Task: estimate the r²SCAN result for PdCoZr<sub>4</sub>As<sub>2</sub> (space group Pm, no. 6).
Answer: Bader partial charge averaged over Zr sites 1.51 e, Bader partial charge averaged over Co sites -1.41 e, Bader partial charge averaged over Pd sites -1.62 e and Bader partial charge averaged over As sites -1.51 e

Task: estimate the r²SCAN result for SrBiO3 (space group R-3).
Answer: CIELAB lightness L* 46, a* -7, color parameter b* 0.00 and chroma C* 7

Q: What does HSE give for CuRa<sub>2</sub>Cl<sub>6</sub> (space group P2<sub>1</sub>/c, no. 14)?
A: The theoretical minimum vertical gap between the valence and conduction bands is 3.02 eV and the theoretical band-gap energy (incl. SOC) is 2.90 eV.

Task: estimate the r²SCAN result for AgPt<sub>2</sub>Ca<sub>3</sub> (space group Cmmm, no. 65).
Answer: Fermi-level density of states 0.28 per eV per atom